Calculated properties

1. non-crystalline titanium aluminum oxide (Ti0.73Al0.27O1.865): r2SCAN+rVV10 (remark: a learned potential made the glass) vibrational entropy at 300 K 1.91 k_B per atom, zero-point energy 79.0 meV/atom
2. a-Ni-La-P (25 at.% La and 6 at.% P, balance Ni): DFT (r2SCAN) (remark: a learned potential made the glass) vibrational entropy at 300 K 4.51 k_B per atom, zero-point energy 28.2 meV/atom
3. non-crystalline Te-Sb-Ge (34 at.% Sb and 29 at.% Ge, balance Te): r2SCAN+rVV10 (remark: a learned potential made the glass) vibrational entropy at 300 K 5.56 k_B per atom, zero-point energy 20.4 meV/atom
4. non-crystalline tin zinc silicon indium oxide (Sn0.53Zn0.22Si0.15In0.1O1.73): r2SCAN+rVV10 (remark: a learned potential made the glass) vibrational entropy at 300 K 2.36 k_B per atom, zero-point energy 71.9 meV/atom
5. non-crystalline Zr-Zn-Nb-Te-O (cation ratio Zr:Zn:Nb:Te = 77:13:5:5): r2SCAN+rVV10 (remark: a learned potential made the glass) vibrational entropy at 300 K 2.37 k_B per atom, zero-point energy 66.7 meV/atom
6. amorphous Si26Ge5Se56S13: r2SCAN+rVV10 (remark: a learned potential made the glass) vibrational entropy at 300 K 4.11 k_B per atom, zero-point energy 40.2 meV/atom
7. non-crystalline Ge-Te-As (39 at.% Te and 21 at.% As, balance Ge): r2SCAN+rVV10 (remark: a learned potential made the glass) vibrational entropy at 300 K 5.15 k_B per atom, zero-point energy 23.6 meV/atom
8. non-crystalline silicon hafnium aluminum oxide (Si0.39Hf0.37Al0.24O1.88): r2SCAN+rVV10 (remark: a learned potential made the glass) vibrational entropy at 300 K 2.01 k_B per atom, zero-point energy 87.1 meV/atom
9. a-Fe-B-Zr (13 at.% B and 11 at.% Zr, balance Fe): DFT (r2SCAN) (remark: a learned potential made the glass) vibrational entropy at 300 K 3.34 k_B per atom, zero-point energy 42.5 meV/atom
10. amorphous La43Al22Hf18Zr17 oxynitride with 46% N: r2SCAN+rVV10 (remark: a learned potential made the glass) vibrational entropy at 300 K 2.62 k_B per atom, zero-point energy 64.3 meV/atom
11. a-Fe-Co-P (23 at.% Co and 11 at.% P, balance Fe): DFT (r2SCAN) (remark: a learned potential made the glass; some cells are partly ordered) vibrational entropy at 300 K 3.45 k_B per atom, zero-point energy 38.6 meV/atom
12. non-crystalline S-Ga-As (30 at.% Ga and 5 at.% As, balance S): r2SCAN+rVV10 (remark: a learned potential made the glass) vibrational entropy at 300 K 3.68 k_B per atom, zero-point energy 40.9 meV/atom
13. non-crystalline tantalum titanium niobium oxide (Ta0.5Ti0.3Nb0.2O2.35): r2SCAN+rVV10 (remark: a learned potential made the glass) vibrational entropy at 300 K 2.36 k_B per atom, zero-point energy 72.4 meV/atom
14. non-crystalline aluminum hafnium scandium oxide (Al0.5Hf0.29Sc0.21O1.645): r2SCAN+rVV10 (remark: a learned potential made the glass) vibrational entropy at 300 K 1.96 k_B per atom, zero-point energy 79.2 meV/atom
15. amorphous Hf74Al19Si7 oxide: r2SCAN+rVV10 (remark: a learned potential made the glass) vibrational entropy at 300 K 2.24 k_B per atom, zero-point energy 74.1 meV/atom
16. non-crystalline SiBON (25 at.% Si, 12.3 at.% B, 51.4 at.% O and 11.3 at.% N): r2SCAN+rVV10 (remark: a learned potential made the glass) vibrational entropy at 300 K 1.54 k_B per atom, zero-point energy 114 meV/atom
17. amorphous Hf72Al28 oxynitride with 50% N: r2SCAN+rVV10 (remark: a learned potential made the glass) vibrational entropy at 300 K 2.27 k_B per atom, zero-point energy 73.7 meV/atom
18. amorphous Si52Al34La14 oxynitride with 10% N: r2SCAN+rVV10 (remark: a learned potential made the glass) vibrational entropy at 300 K 1.82 k_B per atom, zero-point energy 94.2 meV/atom
19. amorphous Hf56Sc33Si11 oxynitride with 50% N: r2SCAN+rVV10 (remark: a learned potential made the glass) vibrational entropy at 300 K 2.27 k_B per atom, zero-point energy 72.7 meV/atom
20. non-crystalline B32.3O59.1Ba4.5Al4.1: r2SCAN+rVV10 (remark: a learned potential made the glass) vibrational entropy at 300 K 1.79 k_B per atom, zero-point energy 119 meV/atom
21. non-crystalline tantalum zirconium niobium oxide (Ta0.72Zr0.23Nb0.05O2.385): r2SCAN+rVV10 (remark: a learned potential made the glass) vibrational entropy at 300 K 2.41 k_B per atom, zero-point energy 71.3 meV/atom
22. non-crystalline silicon zinc oxide (Si0.72Zn0.28O1.72): r2SCAN+rVV10 (remark: a learned potential made the glass) vibrational entropy at 300 K 1.97 k_B per atom, zero-point energy 94.7 meV/atom
23. non-crystalline B0.808N0.192:H (27 at.% H, density 2.428 g/cm³): r2SCAN+rVV10 (remark: a learned potential made the glass; the glass is under strong stress; the alloy has partly unmixed) vibrational entropy at 300 K 0.629 k_B per atom, zero-point energy 183 meV/atom
24. non-crystalline Zr-W-O (cation ratio Zr:W = 83:17): r2SCAN+rVV10 (remark: a learned potential made the glass) vibrational entropy at 300 K 2.31 k_B per atom, zero-point energy 69.7 meV/atom